Computed values

formula; space group; theory; result
tetragonal InGa4Sb5; I-4, no. 82; r2SCAN+rVV10; "unit-cell volume 591.6 Å³; number of atoms in the cell 20; volume per atom 29.58 Å³"
orthorhombic LiAgVO4; Imma, no. 74; DFT (r2SCAN); unit-cell volume (28 atoms) 348.0 Å³
tetragonal Li2CuSbSe4; I-42m, no. 121; r2SCAN+rVV10; "unit-cell volume 377.8 Å³; number of atoms in the cell 16"
monoclinic Al4PSb3; Cm, no. 8; DFT-PBE; "unit-cell volume 441.7 Å³; number of formula units Z 2"
rhombohedral Sn3GeSi10; R3m, no. 160; DFT (r2SCAN); "unit-cell volume (hexagonal axes) 974.8 Å³; number of formula units Z 3"
hexagonal CuO; P6_3mc, no. 186; DFT-PBEsol; "unit-cell volume 44.05 Å³; number of atoms in the cell 4"
Y2C electride; -; DFT (LDA); unit-cell volume (hexagonal axes, 9 atoms) 193.4 Å³
cubic BaPdO3; Pm-3m, no. 221; OFR2; "unit-cell volume 65.83 Å³; number of formula units Z 1; volume per atom 13.17 Å³"
orthorhombic Cu2In4SbPTe4; C222, no. 21; r2SCAN+SOC; "unit-cell volume 727.1 Å³; number of atoms in the cell 24; volume per atom 30.29 Å³"
orthorhombic In4PSbAs2; Pmm2, no. 25; DFT-PBEsol; "unit-cell volume 231.8 Å³; number of atoms in the cell 8"
triclinic Sr2La8GeSi5O26; P1, no. 1; DFT (r2SCAN); unit-cell volume (42 atoms) 596.8 Å³
tetragonal Li2RaSnSe4; I-42m, no. 121; DFT (r2SCAN); "unit-cell volume 453.5 Å³; number of atoms in the cell 16; volume per atom 28.34 Å³"